First-principles data

- Pt<sub>2</sub>HfO<sub>6</sub> (P-31m, no. 162): MACE-MPA-0+D3(BJ) (machine-learned potential) unit cell volume 104.1 Å³, number of formula units Z 1, volume per atom 11.57 Å³
- Ti3IrN (Pm-3m): r2SCAN-L unit cell volume (5 atoms) 67.69 Å³
- SnCuAu<sub>2</sub> (R3m, no. 160): GGA-PBEsol unit cell volume (hexagonal axes, Z = 3) 221.6 Å³
- ordered Si<sub>0.5</sub>Sn<sub>0.5</sub> (P6<sub>3</sub>mc, no. 186): GGA-PBE unit cell volume 111.5 Å³, number of atoms in the cell 4
- La2Cu3AuSn4 (P-4m2): r²SCAN unit cell volume 221.8 Å³, number of atoms in the cell 10
- In<sub>8</sub>PAs<sub>5</sub>Sb<sub>2</sub> (R3m, no. 160): PET-OMAD-S+D3(BJ) (machine-learned potential) unit cell volume (hexagonal axes) 1365 Å³, number of formula units Z 3, volume per atom 28.44 Å³
- Fe<sub>2</sub>LaSrBaO<sub>6</sub>F (P4/nmm, no. 129): r2SCAN+U unit cell volume (Z = 2) 332.6 Å³
- Lu2O3 (Ia-3): r²SCAN unit cell volume (Z = 16) 1111 Å³
- Cu3TaTe4 (P-43m): r2SCAN+rVV10 unit cell volume 205.7 Å³, number of formula units Z 1
- SrMg2BiSb (Cmcm): optB88-vdW unit cell volume (20 atoms) 608.4 Å³
- PdMg<sub>2</sub> (Fm-3m, no. 225): r²SCAN unit cell volume (Z = 4) 245.6 Å³
- CO2 (R-3c): r2SCAN+D3(BJ) unit cell volume (hexagonal axes, Z = 24) 1002 Å³
- Cs4SnS4 (P-43m): PET-MAD-S 1.6 (machine-learned potential) unit cell volume (9 atoms) 345.3 Å³, volume per atom 38.37 Å³
- monoclinic Rb2LiFe2S4 (C2/m, #12): r²SCAN unit cell volume 859.7 Å³, number of atoms in the cell 36
- Al<sub>3</sub>GaMn (Imma, no. 74): r²SCAN unit cell volume 315.0 Å³, number of formula units Z 4
- Cs2ZnCl5 (P4/mmm): SevenNet-l3i5 (machine-learned potential) unit cell volume 283.2 Å³, number of formula units Z 1
- CaTl<sub>2</sub>Te<sub>2</sub> (R-3m, no. 166): optB86b-vdW unit cell volume (hexagonal axes, 15 atoms) 516.8 Å³, volume per atom 34.45 Å³
- Tc<sub>3</sub>ReHf<sub>2</sub> (R-3m, no. 166): r²SCAN unit cell volume (hexagonal axes, Z = 3) 302.6 Å³, volume per atom 16.81 Å³
- orthorhombic Cd2Hg2SeSTe2 (Pmm2): SevenNet-0 (machine-learned potential) unit cell volume 259.8 Å³, number of formula units Z 1
- ordered HfS<sub>0.5</sub>Se<sub>1.5</sub> (P-3m1, no. 164): PBE+D3(BJ) unit cell volume (12 atoms) 282.4 Å³
- Cs2NaRhH6 (P-3m1): r²SCAN unit cell volume (10 atoms) 193.9 Å³
- NbNi (P4/mmm): PET-OMat-S (machine-learned potential) unit cell volume 28.73 Å³, number of atoms in the cell 2
- KBrCl<sub>2</sub> (R-3m, no. 166): vdW-DF-cx unit cell volume (hexagonal axes) 345.4 Å³, number of atoms in the cell 12
- GaAlTa<sub>6</sub>P (P-6, no. 174): MACE-MPA-0 (machine-learned potential) unit cell volume 147.1 Å³, number of formula units Z 1, volume per atom 16.34 Å³
- rock-salt SrTe (Fm-3m): PET-OMat-S (machine-learned potential) unit cell volume (Z = 4) 304.3 Å³, volume per atom 38.03 Å³
- NbInC<sub>2</sub> (P6<sub>3</sub>mc, no. 186): GGA-PBEsol unit cell volume 120.5 Å³, number of formula units Z 2
- IrSi (P2<sub>1</sub>3, no. 198): r²SCAN unit cell volume 106.5 Å³, number of atoms in the cell 8
- Zn<sub>3</sub>AuNi<sub>2</sub> (P4/mmm, no. 123): r²SCAN unit cell volume 77.82 Å³, number of atoms in the cell 6
- VNb<sub>3</sub>S<sub>8</sub> (P-6m2, no. 187): SCAN+rVV10 (remark: doubtful) unit cell volume (12 atoms) 227.8 Å³
- WHfSe<sub>2</sub>Te<sub>2</sub> (P-6m2, no. 187): r2SCAN+rVV10 unit cell volume (6 atoms) 149.5 Å³
- C19H14Cl3N2ORh (P-1): r2SCAN+rVV10 unit cell volume (Z = 2) 880.8 Å³, volume per atom 11.01 Å³
- AgCu2SbTe4 (I-4): HSEsol unit cell volume 458.2 Å³, number of formula units Z 2